Simulation summary

| Formula | Symmetry | Case | Theory | Remark | Result |
|---|---|---|---|---|---|
| cubic F4Ge | I-43m, no. 217 | at a pressure of 4 GPa | LDA | - | calculated Eg 5.1 eV |
| hexagonal Ba3MnO9Ti2 | P63mc, no. 186 | calculated at 300 K | r2SCAN+U | - | third-order anharmonic force in classically sampled thermal configurations as a percent of the harmonic force 14; percentage contribution of four-phonon processes to the scattering of heat-carrying phonons 5; coherence contribution to lattice thermal conductivity in percent 11 |
| monoclinic Ca2Cl8NaY | P2/m, no. 10 | - | r2SCAN + spin-orbit coupling | - | hole-band spin splitting 0.00 meV; valence-band spin-splitting coefficient α 0.00 eV Å; spin-splitting energy ΔE (CB) 0.00 meV; spin-splitting parameter α of the conduction band 0.00 eV Å |
| orthorhombic LaOS | Cmce, no. 64 | calculated at 600 K | r2SCAN | - | median phonon mean free path for heat conduction 13 nm; median velocity of the phonons responsible for heat conduction 2.8 km s⁻¹; median lifetime of the phonons responsible for heat conduction 4.9 ps |
| LaOI/GaS van der Waals heterostructure | - | - | r2SCAN+rVV10 with HSE06 band edges | - | conduction-band offset (LaOI minus GaS) 1.04 eV |
| monoclinic BiO4Y | P21/c, no. 14 | - | r2SCAN + spin-orbit coupling | The undoped crystal's own electrons and holes change the coefficient by 10 μV/K or more up to 10¹⁸ per cm³ at 900 K, and the second set's often at heavier doping and lower temperature too. Those values hang on the gap, and on giving electrons and holes the same relaxation time. r2SCAN usually makes a gap too narrow. HSE06 gives these bands a gap of 2.29 eV; The holes are so heavy that they may hop rather than move in bands, which the calculation assumes | ratio of electrical conductivity to relaxation time along the highest-conductivity axis at 900 K without doping 0.0024 ×10¹⁸ per Ω m s; undoped σ/τ along the second-best conducting axis at 900 K 0.0020 ×10¹⁸ per Ω m s; undoped electrical conductivity over relaxation time along the third principal axis at 900 K 0.0017 ×10¹⁸ per Ω m s |
| rhombohedral Cd5SSe5Zn | R3, no. 146 | - | PET-OMAD-S (machine-learned potential) | without LO-TO splitting | highest Γ-point phonon frequency 272 1/cm |
| orthorhombic MoN4Sc2 | Cmcm, no. 63 | - | r2SCAN | - | density 4.87 g/cm3; energy relative to competing phases 300 meV per atom; cohesive energy 5.84 eV per atom; density of states at the Fermi level 0.39 per eV per atom |